At the r2SCAN meta-GGA level, LiAuS (Fddd) shows a phonon entropy at 50 K of 20.7 J/(mol K), a phonon entropy at 100 K of 43.2 J/(mol K), a phonon entropy at 200 K of 79.5 J/(mol K), a phonon entropy at 298 K of 105.3 J/(mol K), a phonon entropy at 600 K of 155.1 J/(mol K) and a phonon entropy at 1000 K of 192.6 J/(mol K). At the r2SCAN meta-GGA level, Hf3SiO8 (P-43m) shows a Cv (T = 50 K) of 29 J/(mol K), a Cv (T = 100 K) of 77 J/(mol K), a Cv (T = 200 K) of 160 J/(mol K), a Cv (T = 298 K) of 210 J/(mol K), a Cv (T = 600 K) of 270 J/(mol K) and a Cv (T = 1000 K) of 288 J/(mol K). At the PBEsol+DMFT level, MgYNi2Ga2 (P-3m1) shows a Sommerfeld constant of 9.960 mJ/(mol K²). According to r2SCAN meta-GGA, NbAg2Zn3 (P4/mmm) has an E_hull of 71 meV per atom, an E_coh per atom of 2.83 eV/atom, a DOS(EF) of 0.38 per eV per atom, a band-structure Sommerfeld coefficient γ_band of 5.34 mJ/(mol K²) and a calculated density of 8.91 g/cm3.